Calculated properties

We ran HSE12 on the (100) Cu2InAlSe4 surface in I-42m (film thickness 11.3 Å) and found that its surface ionization potential (IP) is 5.37 eV.
We ran HSE on the (120) Na3GaB4O9 surface in P21/m (top layer O, then O, Na and B, from the bulk band edges) and found that its surface ionization potential (IP) is 7.82 eV.
When the (001) MgGa2SnAs4 surface in I-42m (top layer a half-occupied layer of Ga, then 2 As, from the bulk band edges) is calculated with HSE, the surface ionization potential (IP) is 5.22 eV.